DFT results

Compound	Symmetry	Method	Result
LaNiIrGa2	I-4m2	r2SCAN	resistivity times mean free path along worst axis 17.5 ×10⁻¹⁶ Ω m²
orthorhombic Mg6LaCa5	Immm	r2SCAN	resistivity times mean free path along worst axis 20.7 ×10⁻¹⁶ Ω m²
triclinic Tl3Se4H4	P-1	r2SCAN+rVV10	resistivity times mean free path along worst axis 860 ×10⁻¹⁶ Ω m²
triclinic Au5Si2Bi2	P-1	r2SCAN	resistivity times mean free path along worst axis 26.4 ×10⁻¹⁶ Ω m²
orthorhombic Ga3ZnSr2	Fmmm	r2SCAN	resistivity times mean free path along worst axis 33.6 ×10⁻¹⁶ Ω m²
LaScPd4	Cmcm	r2SCAN	resistivity times mean free path along worst axis 37.4 ×10⁻¹⁶ Ω m²
tetragonal ZnRh3Nb2	P4/mmm	r2SCAN	resistivity times mean free path along worst axis 9.67 ×10⁻¹⁶ Ω m²
hexagonal Fe3SrSi2	P6_3/mmc	r2SCAN	resistivity times mean free path along worst axis 129 ×10⁻¹⁶ Ω m²; spin polarisation of current 41 %
orthorhombic InAu4GeSb2	Fmmm	r2SCAN	resistivity times mean free path along worst axis 9.17 ×10⁻¹⁶ Ω m²
D023 Ag3Mg	-	r2SCAN	resistivity times mean free path along worst axis 16.0 ×10⁻¹⁶ Ω m²
Sc2Co2Si2C	C2/m	r2SCAN	resistivity times mean free path along worst axis 26.1 ×10⁻¹⁶ Ω m²
orthorhombic AlInCa	Pnma	r2SCAN	resistivity times mean free path along worst axis 38.2 ×10⁻¹⁶ Ω m²
orthorhombic IrTaB	Pmma	r2SCAN	resistivity times mean free path along worst axis 52.0 ×10⁻¹⁶ Ω m²
YPt2Cu2	I4/mmm	r2SCAN	resistivity times mean free path along worst axis 22.5 ×10⁻¹⁶ Ω m²
orthorhombic Co3Fe5	Cmmm	r2SCAN	resistivity times mean free path along worst axis 14.5 ×10⁻¹⁶ Ω m²; spin polarisation of current 94 %
monoclinic InAu6Ge2	C2/m	r2SCAN	resistivity times mean free path along worst axis 24.1 ×10⁻¹⁶ Ω m²
Sr3Pa2ZrN6	C2/m	r2SCAN	resistivity times mean free path along worst axis 28.2 ×10⁻¹⁶ Ω m²
tetragonal AgIrYCa	P4mm	r2SCAN	resistivity times mean free path along worst axis 14.0 ×10⁻¹⁶ Ω m²; spin polarisation of current 15 %
tetragonal AuAgPd	I4mm	r2SCAN	resistivity times mean free path along worst axis 12.6 ×10⁻¹⁶ Ω m²
AgBiSn2Te4	P2/m	r2SCAN+rVV10	resistivity times mean free path along worst axis 130 ×10⁻¹⁶ Ω m²
Ag9Zn2Ga	P4/mmm	r2SCAN	resistivity times mean free path along worst axis 10.9 ×10⁻¹⁶ Ω m²
tetragonal Sn3PtY	I4mm	r2SCAN	resistivity times mean free path along worst axis 71.8 ×10⁻¹⁶ Ω m²
TiRuPtCu	Pmmm	r2SCAN	resistivity times mean free path along worst axis 18.6 ×10⁻¹⁶ Ω m²; spin polarisation of current -18 %
Mg3Pd2Ga	P4/mmm	r2SCAN	resistivity times mean free path along worst axis 12.9 ×10⁻¹⁶ Ω m²
Ti3Pd2Sn3	P-62m	r2SCAN	resistivity times mean free path along worst axis 34.7 ×10⁻¹⁶ Ω m²
Sr2RuNbO6	I4/m	r2SCAN	resistivity times mean free path along worst axis 34.9 ×10⁻¹⁶ Ω m²; spin polarisation of current -100 %
hexagonal InNi3Mg2	P6_3/mmc	r2SCAN	resistivity times mean free path along worst axis 17.8 ×10⁻¹⁶ Ω m²
orthorhombic BiSn2Pt3	Cmcm	r2SCAN	resistivity times mean free path along worst axis 19.9 ×10⁻¹⁶ Ω m²
hexagonal Ir3YbB2	P6/mmm	r2SCAN	resistivity times mean free path along worst axis 22.5 ×10⁻¹⁶ Ω m²
Nb2Co2Al	P4/mbm	r2SCAN	resistivity times mean free path along worst axis 22.6 ×10⁻¹⁶ Ω m²
orthorhombic NiScB3	Cmcm	r2SCAN	resistivity times mean free path along worst axis 34.2 ×10⁻¹⁶ Ω m²
tetragonal ZnAu2Sc2	P4/mbm	r2SCAN	resistivity times mean free path along worst axis 16.8 ×10⁻¹⁶ Ω m²